At the the study of a defect (r2SCAN+rVV10, against HSE06's band edges) level, a F interstitial (F_i) in ordered ZnSnSb0.5P1.5 (C2, No. 5) shows a defect formation energy E_f (E_F at midgap, most favorable chemical potentials) of 1.00 eV and an interstitial formation energy at mid-gap (elemental reference) of -2.77 eV.
According to the study of a defect (r2SCAN, against HSE06's band edges), a Na interstitial (Na_i) in NiAs-type barium monoxide has a defect formation energy E_f (E_F at midgap, most favorable chemical potentials) of 1.75 eV and an interstitial formation energy at mid-gap (elemental reference) of 1.75 eV.
At the the study of a defect (r2SCAN, against HSE06's band edges) level, a Li interstitial (Li_i) in Ba2ZnO3 (C2/c, No. 15) shows a defect formation energy E_f (E_F at midgap, most favorable chemical potentials) of 0.97 eV and an interstitial formation energy at mid-gap (elemental reference) of -0.19 eV.